Computed values

- SrAlGa5 (space group P4mm): MACE-MPA-0 (machine-learned potential) unit cell volume (7 atoms) 151.5 Å³
- TiZrN₂ (space group P6̄m2): r2SCAN cell volume 43.26 Å³, number of formula units Z 1, volume per atom 10.82 Å³
- PdGeSe (space group Pca2₁): r2SCAN unit cell volume (12 atoms) 224.8 Å³
- MoSSe (space group P3̄m1): SevenNet-l3i5+D3(BJ) (machine-learned potential) cell volume (6 atoms) 110.5 Å³
- PmMo₃(BO₃)₄ (space group R32): r²SCAN+U unit cell volume (hexagonal axes, 60 atoms) 669.0 Å³
- Fe₂TaIn (space group Fm3̄m): r2SCAN volume of the conventional unit cell 240.2 Å³, number of formula units Z 4
- double perovskite Ba2NiMoO6 (space group Fm-3m): r²SCAN+U cell volume V 525.2 Å³, number of formula units Z 4
- Nb₃In (space group Fm3̄m): PET-OMAD-S (machine-learned potential) unit-cell volume 293.0 Å³, number of atoms in the cell 16
- SnSi₆ (space group P2₁/m): r2SCAN unit cell volume (70 atoms) 1520 Å³
- VRuRhIr (space group Pmmm): r2SCAN unit cell volume 54.20 Å³, number of formula units Z 1
- CdZnS2 (space group R3m): PBEsol volume of the unit cell (hexagonal axes) 263.1 Å³, number of formula units Z 3
- TiNb2Au9 (space group P-3m1): MACE-MPA-0 (machine-learned potential) cell volume V 218.4 Å³, number of atoms in the cell 12
- AgSbF6 (space group R-3): HSE06 unit-cell volume (hexagonal axes) 470.5 Å³, number of formula units Z 3
- CdMgTe₂ (space group P4/mmm): PBEsol conventional cell volume 105.5 Å³, number of atoms in the cell 4
- La₂Cu₃ZnSn₄ (space group P4̄m2): PET-MAD-S 1.6 (machine-learned potential) cell volume V 217.2 Å³, number of atoms in the cell 10
- FeCo2Mn (space group Pmmm): PBEsol unit cell volume (4 atoms) 40.58 Å³
- Ta₃Ru₂CN₄ (space group P3m1): BEEF-vdW conventional cell volume (10 atoms) 109.5 Å³
- SrCu2O2 (space group I41/amd): HSE06 unit cell volume 298.7 Å³, number of atoms in the cell 20
- Nb2Mo3 (space group C2/m): r2SCAN volume of the unit cell 164.5 Å³, number of atoms in the cell 10
- La4Ru4AlGa (space group C2): r2SCAN unit-cell volume 443.2 Å³, number of formula units Z 2, volume per atom 22.16 Å³
- Rb₃AlSe₃ (space group C2/m): r²SCAN+rVV10 unit cell volume 965.7 Å³, number of atoms in the cell 28, volume per atom 34.49 Å³
- Li3In2 (space group R-3m): PBE conventional cell volume (hexagonal axes, Z = 3) 289.0 Å³
- orthorhombic bismuth metasilicate (space group Cmc2₁): r2SCAN unit cell volume (Z = 4) 446.7 Å³
- KBi₃O₃SIF (space group P2₁/m): r²SCAN+rVV10 cell volume V (20 atoms) 408.6 Å³